DFT (r2SCAN) run on Y2Co5Cu5 (Pmmm) finished: volume of the conventional unit cell = 169.3 Å³, number of atoms in the cell = 12
MACE-MPA-0 (machine-learned potential) run on LiCaLaHf3O9 (P3m1) finished: volume of the conventional unit cell (Z = 1) = 211.1 Å³
DFT (PBE) run on Ru3PtNiSi5 (P4mm) finished: volume of the conventional unit cell = 128.1 Å³, number of formula units Z = 1
DFT (PBEsol) run on In2GaN3 (I-4m2) finished: volume of the conventional unit cell = 168.3 Å³, number of atoms in the cell = 12, volume per atom = 14.03 Å³
r2SCAN+D4 run on Sb2OS2 (P-1) finished: volume of the conventional unit cell = 212.9 Å³, number of formula units Z = 2, volume per atom = 21.29 Å³
r2SCAN+rVV10 run on YRh3Si2 (Imma) finished: volume of the conventional unit cell (24 atoms) = 374.2 Å³
PET-OMat-S (machine-learned potential) run on Sc3Hf2ZrNi6 (C2/m) finished: volume of the conventional unit cell (24 atoms) = 383.9 Å³
optB86b-vdW run on orthorhombic TlI finished: volume of the conventional unit cell = 309.0 Å³, number of formula units Z = 4
hybrid DFT (HSE06) run on Hf2O (Pnnm) finished: volume of the conventional unit cell = 91.84 Å³, number of atoms in the cell = 6
hybrid DFT (HSE06) run on TaAsP (Cm) finished: volume of the conventional unit cell (12 atoms) = 201.1 Å³, volume per atom = 16.76 Å³
MACE-MPA-0 (machine-learned potential) run on Cu6Ga (R-3m) finished: volume of the conventional unit cell (hexagonal axes) = 261.8 Å³, number of atoms in the cell = 21, volume per atom = 12.47 Å³
DFT (r2SCAN) run on Fe3Co2 (C2/c) finished: volume of the conventional unit cell (20 atoms) = 197.7 Å³
r2SCAN+rVV10 run on Rb3Na2LiI6 (C2/m) finished: volume of the conventional unit cell = 934.3 Å³, number of atoms in the cell = 24
r2SCAN+SOC run on Ti4Cd (Fmmm) finished: volume of the conventional unit cell = 356.4 Å³, number of formula units Z = 4, volume per atom = 17.82 Å³
MACE-MPA-0 (machine-learned potential) run on Pd5Ge (Cmme) finished: volume of the conventional unit cell (24 atoms) = 364.8 Å³
DFT-LDA run on Sc2ZrGa (Pmmm) finished: volume of the conventional unit cell = 77.80 Å³, number of atoms in the cell = 4, volume per atom = 19.45 Å³
r2SCAN+rVV10 run on Na2(NH3)H2 (Cm) finished: volume of the conventional unit cell (Z = 2) = 189.4 Å³
r2SCAN+D4 run on Ac4N3 (R-3m) finished: volume of the conventional unit cell (hexagonal axes) = 510.5 Å³, number of atoms in the cell = 21
r2SCAN+rVV10 run on Ge2SSe2Te (P3m1) finished: volume of the conventional unit cell = 139.6 Å³, number of atoms in the cell = 6
DFT (r2SCAN) run on Cs2NpF8 (I4/mmm) finished: volume of the conventional unit cell (Z = 2) = 557.0 Å³
optB88-vdW run on bcc Ta finished: volume of the conventional unit cell = 36.34 Å³, number of atoms in the cell = 2
optB88-vdW run on ScTe (P4/nmm) finished: volume of the conventional unit cell (4 atoms) = 103.3 Å³
DFT (r2SCAN) run on CoPt2NiSi4 (Pm) finished: volume of the conventional unit cell = 107.0 Å³, number of formula units Z = 1, volume per atom = 13.37 Å³
rVV10 run on B3N2As (R32) finished: volume of the conventional unit cell (hexagonal axes, Z = 6) = 482.0 Å³